With r2SCAN+rVV10, we obtain for Na2TeI6 in P21/c a G-modulus of 8 GPa and a Young's modulus E of 20 GPa.
With r2SCAN+U, we obtain for monoclinic Cr2O8Sr3 in No. 5 a G-modulus of 37.7 GPa, a Young's modulus E of 99.2 GPa, a Poisson's ratio (μ) of 0.31, a theoretical density of 4.57 g/cm^3, a bulk modulus B of 86.2 GPa and an A^U of 0.37.
Calculations on tetragonal Fe2NiPt in No. 123 with DFT-r2SCAN yield a G-modulus of 83.5 GPa, a Young's modulus E of 220 GPa, a Poisson's ratio (μ) of 0.32, a theoretical density of 12 g/cm^3, a bulk modulus B of 200 GPa and an A^U of 1.2.
With DFT-r2SCAN, we obtain for Mg5Rh6Si in Cmmm a G-modulus of 77.4 GPa, a Young's modulus E of 197 GPa, a Poisson's ratio (μ) of 0.27, a theoretical density of 7.47 g/cm^3, a bulk modulus B of 142 GPa and an A^U of 0.02.
Calculations on monoclinic Mn4Na3Te6 in No. 12 with r2SCAN+rVV10 yield a G-modulus of 9.9 GPa, a Young's modulus E of 25.8 GPa, a Poisson's ratio (μ) of 0.30, a theoretical density of 4.59 g/cm^3, a bulk modulus B of 21.5 GPa and an A^U of 1.2. In experiments on it, the density is 3.952 g/cm³ (single crystal, X-ray density, single-crystal X-ray diffraction).
Calculations on monoclinic Ba3GaPd3 in No. 12 with DFT-r2SCAN yield a G-modulus of 12.8 GPa, a Young's modulus E of 33.7 GPa, a Poisson's ratio (μ) of 0.32, a theoretical density of 6.46 g/cm^3, a bulk modulus B of 29.5 GPa and an A^U of 0.44.
With DFT-r2SCAN, we obtain for orthorhombic GeLiPt2 in No. 63 a G-modulus of 49 GPa and a Young's modulus E of 131 GPa.
Calculations on tetragonal Ge3PdPt4Sr2 in No. 115 with DFT-r2SCAN yield a G-modulus of 16.2 GPa, a Young's modulus E of 46.3 GPa, a Poisson's ratio (μ) of 0.43, a theoretical density of 10.8 g/cm^3, a bulk modulus B of 107 GPa and an A^U of 2.9.